Calculated properties

compound	symmetry	case	functional	remark	result
KPrGeSe4	P21	-	r2SCAN+rVV10 shifted to the HSE06 gap	4f levels left out	calculated energy difference ΔE (absorption onset minus band gap) 0.22 eV; absorption threshold for vertical transitions at α = 10 μm⁻¹ 3.31 eV; direct absorption coefficient at 589 nm 0.00 per μm; ideal PCE at 0.5 μm absorber thickness (direct transitions only) 8.4 %
TaMoO4	Cmmm	-	r2SCAN+U	-	Pugh's ratio B/G 2.62; vl 6.61 km s⁻¹; speed of sound (transverse waves) 3.32 km s⁻¹; mean sound speed 3.73 km s⁻¹; ΘD 485 K; minimum lattice thermal conductivity κ_min 1.4 W/m·K
amorphous Si82Na12Ca6 oxide	-	-	r2SCAN+rVV10	a learned potential made the glass	specific heat capacity in the harmonic approximation at 100 K 0.289 J g⁻¹ K⁻¹; specific heat capacity in the harmonic approximation at 150 K 0.440 J g⁻¹ K⁻¹; specific heat capacity in the harmonic approximation at 200 K 0.565 J g⁻¹ K⁻¹; specific heat capacity in the harmonic approximation at 250 K 0.668 J g⁻¹ K⁻¹; specific heat capacity in the harmonic approximation at room temperature 0.754 J g⁻¹ K⁻¹; specific heat capacity in the harmonic approximation at 400 K 0.884 J g⁻¹ K⁻¹
CaNi2O4	P-1	-	DFT-HSE06	-	calculated minimum direct energy gap 2.70 eV
anti-CdI2-type dititanium monoxide	-	Ti 2p, reference: titanium, in space group 194	DFT-r2SCAN	-	electron binding energy with the Fermi level taken as zero 454.16 eV; core-level ΔEb 0.36 eV; initial-state component of the XPS chemical shift 0.35 eV; final-state part of the XPS binding energy shift 0.02 eV
B19 WIr	Pmma	Ir–W antisite pair, charge: 0	DFT-r2SCAN	-	energy cost of swapping two nearby atoms 1.35 eV
Ti3RhGa2	P4/mmm	-	DFT-r2SCAN	-	Ga 4p electron count per atom (filled states) 2.5; band center ε_4p − EF of occupied Ga states -3.16 eV
AgAlGeSe4	I-4	-	DFT-r2SCAN	-	magnetic moment 0.00 μB per atom
hexagonal dieuropium trioxide	-	-	DFT-r2SCAN	-	distance between the nearest europium and oxygen atoms 2.26 angstrom
copper(II) hydroxide iodate	Pnma	temp. 300 K	r2SCAN+rVV10	-	single-grain lattice thermal conductivity κl (a axis, 100 nm grain) 2.4 W/m·K; κL ∥ b (within one 100 nm grain) 4.1 W/m·K; c-axis lattice thermal conductivity of a single 100 nm grain 1.5 W/m·K
Sr3AsClBr2	P4/mmm	-	DFT-r2SCAN	-	atomic volume 34.1 A^3/atom
ordered Mg0.25Cd0.75S0.5Te0.25Se0.25	Pm	-	PET-OMat-S (machine-learned potential)	-	B0 45 GPa
PtPd3Au2	P4/mmm	(101) surface plane, 13.6 Å thick layer	DFT-HSE06	-	work function Φ 5.16 eV
LaFe2Ge2	I4/mmm	-	DFT-PBEsol	without LO-TO splitting	highest Γ-point phonon frequency 318 cm^-1
K2SrSnS4	I-42m	-	DFT-HSE06	-	calculated bandgap energy 3.47 eV
Ag2Ru2O7	C2/m	-	DFT-HSE06	-	high-frequency dielectric constant ε∞ 8.02; index of refraction 2.83; n_max − n_min 0.762; R (below Eg) 0.229; electronic contribution to the polarizability 28.3 Å³ per formula unit